When hole transport in monoclinic Mg₅CdS₆ (magnesium cadmium sulfide) in C2/m is calculated with r2SCAN + SOC, the Seebeck coefficient at 300 K (doping 1e+18 per cm³) is 482 μV/K, the Seebeck coefficient at 300 K (doping 1e+19 per cm³) is 288 μV/K, the Seebeck coefficient at 300 K (doping 1e+20 per cm³) is 128 μV/K and the Seebeck coefficient at 300 K (doping 1e+21 per cm³) is 97 μV/K.
When n-type conduction in tetragonal K₂UO₄ (potassium uranium oxide) in I4/mmm is calculated with HSE06 + SOC, the Seebeck coefficient at 300 K (doping 1e+18 per cm³) is -622 μV/K, the Seebeck coefficient at 300 K (doping 1e+19 per cm³) is -424 μV/K, the Seebeck coefficient at 300 K (doping 1e+20 per cm³) is -225 μV/K and the Seebeck coefficient at 300 K (doping 1e+21 per cm³) is -55 μV/K.
When n-type conduction in rhombohedral Bi₃InS₆ (bismuth indium sulfide) in R3m is calculated with HSE06 + SOC, the Seebeck coefficient at 300 K (doping 1e+18 per cm³) is -373 μV/K, the Seebeck coefficient at 300 K (doping 1e+19 per cm³) is -180 μV/K and the Seebeck coefficient at 300 K (doping 1e+20 per cm³) is -34 μV/K.
We ran r2SCAN + SOC on n-type conduction in stannite-type CuZn₂GaS₄ and found that its Seebeck coefficient at 300 K (doping 1e+18 per cm³) is -284 μV/K, its Seebeck coefficient at 300 K (doping 1e+19 per cm³) is -114 μV/K and its Seebeck coefficient at 300 K (doping 1e+20 per cm³) is -31 μV/K.
When electrons in BaSnGe3O9 in P-6c2 is calculated with HSE06 + SOC, the Seebeck coefficient at 300 K (doping 1e+18 per cm³) is -373 μV/K, the Seebeck coefficient at 300 K (doping 1e+19 per cm³) is -185 μV/K and the Seebeck coefficient at 300 K (doping 1e+20 per cm³) is -52 μV/K.
When hole transport in trigonal TbH₃ (terbium hydride) in P3̄c1 is calculated with HSE06, the Seebeck coefficient at 300 K (doping 1e+18 per cm³) is 350 μV/K, the Seebeck coefficient at 300 K (doping 1e+19 per cm³) is 166 μV/K and the Seebeck coefficient at 300 K (doping 1e+20 per cm³) is 46 μV/K.
When hole transport in trigonal BaSr₂S₃ (barium strontium sulfide) in P3̄m1 is calculated with HSE06 + SOC, the Seebeck coefficient at 300 K (doping 1e+18 per cm³) is 542 μV/K, the Seebeck coefficient at 300 K (doping 1e+19 per cm³) is 347 μV/K, the Seebeck coefficient at 300 K (doping 1e+20 per cm³) is 171 μV/K and the Seebeck coefficient at 300 K (doping 1e+21 per cm³) is 65 μV/K.
We ran HSE06 + SOC on electrons in HgBeTe2 in Cm and found that its Seebeck coefficient at 300 K (doping 1e+18 per cm³) is -375 μV/K, its Seebeck coefficient at 300 K (doping 1e+19 per cm³) is -233 μV/K, its Seebeck coefficient at 300 K (doping 1e+20 per cm³) is -124 μV/K and its Seebeck coefficient at 300 K (doping 1e+21 per cm³) is -37 μV/K.
When electrons in Cu2MgIn2S5 in Cm is calculated with HSE06 + SOC, the Seebeck coefficient at 300 K (doping 1e+18 per cm³) is -281 μV/K, the Seebeck coefficient at 300 K (doping 1e+19 per cm³) is -112 μV/K and the Seebeck coefficient at 300 K (doping 1e+20 per cm³) is -31 μV/K.
We ran r2SCAN + SOC on hole transport in tetragonal ZrCuGeAs in P4/nmm (remark: The undoped crystal's own electrons and holes change the coefficient by 10 μV/K or more up to 10²¹ per cm³ at 300 K, up to 10²¹ at 600 K and up to 10²¹ at 900 K, and the second set's often at heavier doping and lower temperature too. Those values, of which some even have their sign reversed, hang on the overlap, and on giving electrons and holes the same relaxation time. r2SCAN can close a real gap) and found that its Seebeck coefficient at 300 K (doping 1e+18 per cm³) is -9 μV/K, its Seebeck coefficient at 300 K (doping 1e+19 per cm³) is -9 μV/K and its Seebeck coefficient at 300 K (doping 1e+21 per cm³) is -4 μV/K.
When hole transport in CuAu-type CuInTe₂ is calculated with HSE06 + SOC, the Seebeck coefficient at 300 K (doping 1e+18 per cm³) is 417 μV/K, the Seebeck coefficient at 300 K (doping 1e+19 per cm³) is 235 μV/K, the Seebeck coefficient at 300 K (doping 1e+20 per cm³) is 91 μV/K and the Seebeck coefficient at 300 K (doping 1e+21 per cm³) is 28 μV/K.
We ran HSE06 + SOC on holes in BaSr2As4 in Fdd2 and found that its Seebeck coefficient at 300 K (doping 1e+18 per cm³) is 632 μV/K, its Seebeck coefficient at 300 K (doping 1e+19 per cm³) is 435 μV/K, its Seebeck coefficient at 300 K (doping 1e+20 per cm³) is 241 μV/K and its Seebeck coefficient at 300 K (doping 1e+21 per cm³) is 76 μV/K.
When electrons in Cu2WSe4 in I-42m is calculated with r2SCAN + SOC (remark: The undoped crystal's own electrons and holes change the coefficient by 10 μV/K or more up to 10¹⁸ per cm³ at 900 K, and the second set's often at heavier doping and lower temperature too. Those values hang on the gap, and on giving electrons and holes the same relaxation time. r2SCAN usually makes a gap too narrow. HSE06 gives these bands a gap of 1.89 eV), the Seebeck coefficient at 300 K (doping 1e+18 per cm³) is -654 μV/K, the Seebeck coefficient at 300 K (doping 1e+19 per cm³) is -457 μV/K, the Seebeck coefficient at 300 K (doping 1e+20 per cm³) is -270 μV/K and the Seebeck coefficient at 300 K (doping 1e+21 per cm³) is -127 μV/K.
When holes in covellite CuS in P63/mmc is calculated with r2SCAN + SOC (remark: The undoped crystal's own electrons and holes change the coefficient by 10 μV/K or more up to 10²¹ per cm³ at 300 K, up to 10²¹ at 600 K and up to 10²¹ at 900 K, and the second set's often at heavier doping and lower temperature too. Those values hang on the overlap, and on giving electrons and holes the same relaxation time. r2SCAN can close a real gap. HSE06 gives these bands no gap), the Seebeck coefficient at 300 K (doping 1e+18 per cm³) is 8 μV/K, the Seebeck coefficient at 300 K (doping 1e+19 per cm³) is 8 μV/K, the Seebeck coefficient at 300 K (doping 1e+20 per cm³) is 8 μV/K and the Seebeck coefficient at 300 K (doping 1e+21 per cm³) is 7 μV/K.
When hole transport in wolframite InTaO₄ in P2/c is calculated with HSE06 + SOC, the Seebeck coefficient at 300 K (doping 1e+18 per cm³) is 689 μV/K, the Seebeck coefficient at 300 K (doping 1e+19 per cm³) is 491 μV/K, the Seebeck coefficient at 300 K (doping 1e+20 per cm³) is 301 μV/K and the Seebeck coefficient at 300 K (doping 1e+21 per cm³) is 155 μV/K.
When hole transport in monoclinic Ba₂ZnSbN in P2₁/m is calculated with r2SCAN + SOC (remark: The undoped crystal's own electrons and holes change the coefficient by 10 μV/K or more up to 10¹⁸ per cm³ at 600 K and up to 10¹⁹ at 900 K, and the second set's often at heavier doping and lower temperature too. Those values hang on the gap, and on giving electrons and holes the same relaxation time. r2SCAN usually makes a gap too narrow. HSE06 gives these bands a gap of 0.96 eV), the Seebeck coefficient at 300 K (doping 1e+18 per cm³) is 466 μV/K, the Seebeck coefficient at 300 K (doping 1e+19 per cm³) is 273 μV/K, the Seebeck coefficient at 300 K (doping 1e+20 per cm³) is 105 μV/K and the Seebeck coefficient at 300 K (doping 1e+21 per cm³) is 11 μV/K.